Simulation summary

Cd₂ZnSe₂S (space group Cmc2₁), V_Cd defect by hybrid DFT (HSE06) (remark: further charges may be stable) -> (2+/0) CTL above the VBM 0.55 eV, (2+/0) CTL below the CBM 1.47 eV, (0/2-) CTL above the VBM 0.89 eV, (0/2-) CTL below the CBM 1.14 eV
RbAlSiO₄ (space group Pna2₁), F_O defect, position 4a, x/a = 0.01, y/b = 0.41, z/c = 0.52 by hybrid DFT (HSE06) -> (+/-) CTL above the VBM 5.17 eV, (+/-) CTL below the CBM 1.08 eV
BaBi₂B₄O₁₀ (space group P2₁/c), vanadium dopant on a bismuth site, Wyckoff position 4e at (0.27, 0.65, 0.63) by hybrid DFT (HSE06) -> (-/3-) CTL above the VBM 4.14 eV, (-/3-) CTL below the CBM 0.55 eV, (3-/4-) CTL above the VBM 4.64 eV, (3-/4-) CTL below the CBM 0.06 eV
calcium vanadium oxide CaV₂O₆ (space group C2/m), v_O defect, crystallographic site 4i, (x, y, z) = (0.09, 0, 0.73) by DD-RSH-CAM (remark: further charges may be stable) -> (2+/+) CTL above the VBM 2.08 eV, (2+/+) CTL below the CBM 4.33 eV
B-Nb2O5 (space group C2/c), P on Nb's site by r2SCAN with HSE06 band edges -> (4+/2+) CTL above the VBM 1.19 eV, (4+/2+) CTL below the CBM 2.88 eV, (2+/0) CTL above the VBM 1.48 eV, (2+/0) CTL below the CBM 2.59 eV, (0/2-) CTL above the VBM 3.92 eV
ZnV2O6 (space group Pbcn), interstitial Zn by hybrid DFT (HSE06) -> (2+/+) CTL above the VBM 2.42 eV, (2+/+) CTL below the CBM 1.09 eV
Sr-Sn compound Sr₂Sn (space group Pnma), Liᵢ defect by hybrid DFT (HSE06) -> (+/0) CTL above the VBM 0.59 eV, (+/0) CTL below the CBM 0.00 eV
ilmenite-type CaSnO₃, V_O defect by DD-RSH-CAM (remark: further charges may be stable) -> (2+/+) CTL above the VBM 3.84 eV, (2+/+) CTL below the CBM 2.48 eV, (+/0) CTL above the VBM 4.07 eV, (+/0) CTL below the CBM 2.25 eV
γ-Ge₃N₄ (space group Fd-3m), C_N defect by hybrid DFT (HSE06) -> (+/0) CTL above the VBM 0.77 eV, (+/0) CTL below the CBM 2.67 eV, (0/-) CTL above the VBM 1.12 eV, (0/-) CTL below the CBM 2.32 eV
samarium cobalt scandium oxide Sm₂CoScO₆ (space group P2₁/c), V_O defect, Wyckoff position 4e at (0.33, 0.03, 0.24) by hybrid DFT (HSE06) (remark: further charges may be stable; 4f levels left out) -> (+/0) CTL above the VBM 3.06 eV, (+/0) CTL below the CBM 1.24 eV
Na8Ga2O7 (space group P21/c), Co on Ga's site, site 4e at 0.19 0.72 0.15 by r2SCAN with HSE06 band edges -> (+/0) CTL above the VBM 1.84 eV, (+/0) CTL below the CBM 2.14 eV, (0/-) CTL above the VBM 3.43 eV
reidite (ZrSiO4) (space group I41/a), Mn on Zr's site by hybrid DFT (HSE06) -> (2+/+) CTL above the VBM 0.28 eV, (2+/+) CTL below the CBM 5.70 eV, (+/0) CTL above the VBM 0.39 eV, (+/0) CTL below the CBM 5.59 eV, (0/-) CTL above the VBM 1.08 eV, (0/-) CTL below the CBM 4.90 eV
ThOSe (space group P4/nmm), Se vacancy by hybrid DFT (HSE06) (remark: further charges may be stable) -> (2+/+) CTL above the VBM 1.56 eV, (2+/+) CTL below the CBM 0.04 eV, (+/0) CTL above the VBM 1.60 eV, (+/0) CTL below the CBM 0.01 eV
BaYAgTe3 (space group Cmcm), Sr on Ag's site by hybrid DFT (HSE06) -> (+/0) CTL above the VBM 1.33 eV, (+/0) CTL below the CBM 0.03 eV
SnGeS3 (space group P21/c), interstitial H by r2SCAN+rVV10 with HSE06 band edges -> (+/-) CTL above the VBM 1.11 eV, (+/-) CTL below the CBM 1.05 eV
Ruddlesden-Popper Ba2SnO4 (space group I4/mmm), interstitial O by r2SCAN with HSE06 band edges (remark: further charges may be stable) -> (+/0) CTL above the VBM 0.94 eV, (+/0) CTL below the CBM 3.44 eV, (0/2-) CTL above the VBM 2.75 eV, (0/2-) CTL below the CBM 1.63 eV
CaAgSbTe₃ (space group P2₁/m), Sb_Ca defect by r2SCAN+rVV10 with HSE06 band edges -> (+/0) CTL above the VBM 0.62 eV, (+/0) CTL below the CBM 0.60 eV, (0/-) CTL above the VBM 0.89 eV, (0/-) CTL below the CBM 0.33 eV
Gd2S3-type Y2O3 (space group Pnma), Ca on Y's site, site 4c at 0.18 0.25 0.2 by r2SCAN with HSE06 band edges -> (0/-) CTL above the VBM 0.87 eV, (0/-) CTL below the CBM 3.41 eV
Ruddlesden-Popper Sr₂TiO₄, V_O defect, Wyckoff position 4e at (0, 0, 0.16) by hybrid DFT (HSE06) (remark: further charges may be stable) -> (2+/+) CTL above the VBM 3.50 eV, (2+/+) CTL below the CBM 0.01 eV, (+/0) CTL above the VBM 3.52 eV, (+/0) CTL below the CBM 0.00 eV
Zn₄SeS₃ (space group P-43m), V_S defect by hybrid DFT (HSE06) -> (2+/0) CTL above the VBM 1.62 eV, (2+/0) CTL below the CBM 1.44 eV, (0/-) CTL above the VBM 2.61 eV, (0/-) CTL below the CBM 0.45 eV, (-/2-) CTL above the VBM 2.71 eV, (-/2-) CTL below the CBM 0.35 eV
hafnium oxide HfO₂ (space group Pca2₁), Sr_Hf–Sr_Hf center by PBE0 (remark: the host may rearrange around Sr_Hf–Sr_Hf(+2)) -> (2+/0) CTL above the VBM 1.03 eV
BeZnSi₂P₄ (space group I-4), Ce_Zn defect by hybrid DFT (HSE06) -> (+/0) CTL above the VBM 1.70 eV, (+/0) CTL below the CBM 0.27 eV
theta-Al₂O₃ (space group C2/m), V_O–V_Al center by hybrid DFT (HSE06) -> (-/2-) CTL above the VBM 5.30 eV, (-/2-) CTL below the CBM 1.26 eV, (2-/3-) CTL above the VBM 5.62 eV, (2-/3-) CTL below the CBM 0.95 eV
zinc-blende ZnTe, V_Te–Al_Zn center by DFT (r2SCAN) (remark: the host may rearrange around Al_Zn–v_Te(-1); Al_Zn–v_Te can rearrange into a lower defect) -> (+/-) CTL above the VBM 1.05 eV